Calculated properties

1. ZnO [P6<sub>3</sub>mc, hexagonal], holes: r2SCAN with spin–orbit coupling (remark: The undoped crystal's own electrons and holes change the coefficient by 10 μV/K or more up to 10¹⁸ per cm³ at 900 K, and the second set's often at heavier doping and lower temperature too. Those values hang on the gap, and on giving electrons and holes the same relaxation time. r2SCAN usually makes a gap too narrow. HSE06 gives these bands a gap of 2.45 eV) Seebeck coefficient at 600 K (doping 1e+18 per cm³) 746 μV/K, Seebeck coefficient at 600 K (doping 1e+19 per cm³) 548 μV/K, Seebeck coefficient at 600 K (doping 1e+20 per cm³) 351 μV/K, Seebeck coefficient at 600 K (doping 1e+21 per cm³) 168 μV/K
2. Ga<sub>2</sub>ZnSeS<sub>3</sub> [P1, triclinic], n-type carriers: HSE06 with spin–orbit coupling Seebeck coefficient at 600 K (doping 1e+18 per cm³) -395 μV/K, Seebeck coefficient at 600 K (doping 1e+19 per cm³) -206 μV/K, Seebeck coefficient at 600 K (doping 1e+20 per cm³) -72 μV/K
3. NaCl-type SrO, n-type carriers: HSE06 with spin–orbit coupling Seebeck coefficient at 600 K (doping 1e+18 per cm³) -604 μV/K, Seebeck coefficient at 600 K (doping 1e+19 per cm³) -407 μV/K, Seebeck coefficient at 600 K (doping 1e+20 per cm³) -216 μV/K, Seebeck coefficient at 600 K (doping 1e+21 per cm³) -70 μV/K
4. orthorhombic BaH<sub>2</sub>, holes: r2SCAN with spin–orbit coupling Seebeck coefficient at 600 K (doping 1e+18 per cm³) 689 μV/K, Seebeck coefficient at 600 K (doping 1e+19 per cm³) 491 μV/K, Seebeck coefficient at 600 K (doping 1e+20 per cm³) 294 μV/K, Seebeck coefficient at 600 K (doping 1e+21 per cm³) 113 μV/K
5. Dy<sub>2</sub>O<sub>2</sub>CN<sub>2</sub> [P-3m1, trigonal], n-type carriers: r2SCAN with spin–orbit coupling Seebeck coefficient at 600 K (doping 1e+18 per cm³) -561 μV/K, Seebeck coefficient at 600 K (doping 1e+19 per cm³) -365 μV/K, Seebeck coefficient at 600 K (doping 1e+20 per cm³) -186 μV/K, Seebeck coefficient at 600 K (doping 1e+21 per cm³) -92 μV/K
6. TeSe [P1, triclinic], n-type carriers: r2SCAN with spin–orbit coupling (remark: The undoped crystal's own electrons and holes change the coefficient by 10 μV/K or more up to 10¹⁸ per cm³ at 600 K and up to 10¹⁹ at 900 K, and the second set's often at heavier doping and lower temperature too. Those values hang on the gap, and on giving electrons and holes the same relaxation time. r2SCAN usually makes a gap too narrow. HSE06 gives these bands a gap of 0.86 eV) Seebeck coefficient at 600 K (doping 1e+18 per cm³) -439 μV/K, Seebeck coefficient at 600 K (doping 1e+19 per cm³) -279 μV/K, Seebeck coefficient at 600 K (doping 1e+20 per cm³) -151 μV/K, Seebeck coefficient at 600 K (doping 1e+21 per cm³) -95 μV/K
7. Ag9BS6 [P1], electrons: r2SCAN with spin–orbit coupling (remark: The undoped crystal's own electrons and holes change the coefficient by 10 μV/K or more up to 10¹⁸ per cm³ at 900 K, and the second set's often at heavier doping and lower temperature too. Those values hang on the gap, and on giving electrons and holes the same relaxation time. r2SCAN usually makes a gap too narrow. HSE06 gives these bands a gap of 1.17 eV) Seebeck coefficient at 600 K (doping 1e+18 per cm³) -360 μV/K, Seebeck coefficient at 600 K (doping 1e+19 per cm³) -178 μV/K, Seebeck coefficient at 600 K (doping 1e+20 per cm³) -60 μV/K
8. CaGaSbO5 [C2/c], holes: r2SCAN with spin–orbit coupling Seebeck coefficient at 600 K (doping 1e+18 per cm³) 760 μV/K, Seebeck coefficient at 600 K (doping 1e+19 per cm³) 562 μV/K, Seebeck coefficient at 600 K (doping 1e+20 per cm³) 365 μV/K, Seebeck coefficient at 600 K (doping 1e+21 per cm³) 175 μV/K
9. TaAgRb<sub>2</sub>S<sub>4</sub> [Fddd, orthorhombic], holes: HSE06 with spin–orbit coupling Seebeck coefficient at 600 K (doping 1e+18 per cm³) 725 μV/K, Seebeck coefficient at 600 K (doping 1e+19 per cm³) 526 μV/K, Seebeck coefficient at 600 K (doping 1e+20 per cm³) 330 μV/K, Seebeck coefficient at 600 K (doping 1e+21 per cm³) 150 μV/K
10. Sr<sub>5</sub>Si<sub>2</sub>N<sub>6</sub> [C2/c, monoclinic], holes: r2SCAN with spin–orbit coupling Seebeck coefficient at 600 K (doping 1e+18 per cm³) 654 μV/K, Seebeck coefficient at 600 K (doping 1e+19 per cm³) 456 μV/K, Seebeck coefficient at 600 K (doping 1e+20 per cm³) 262 μV/K, Seebeck coefficient at 600 K (doping 1e+21 per cm³) 97 μV/K
11. Sr3TiO5 [I4/mcm], holes: HSE06 with spin–orbit coupling Seebeck coefficient at 600 K (doping 1e+18 per cm³) 824 μV/K, Seebeck coefficient at 600 K (doping 1e+19 per cm³) 626 μV/K, Seebeck coefficient at 600 K (doping 1e+20 per cm³) 427 μV/K, Seebeck coefficient at 600 K (doping 1e+21 per cm³) 230 μV/K
12. HgNO<sub>3</sub>I [Pnma, orthorhombic], n-type carriers: r2SCAN with spin–orbit coupling Seebeck coefficient at 600 K (doping 1e+18 per cm³) -668 μV/K, Seebeck coefficient at 600 K (doping 1e+19 per cm³) -470 μV/K, Seebeck coefficient at 600 K (doping 1e+20 per cm³) -275 μV/K, Seebeck coefficient at 600 K (doping 1e+21 per cm³) -96 μV/K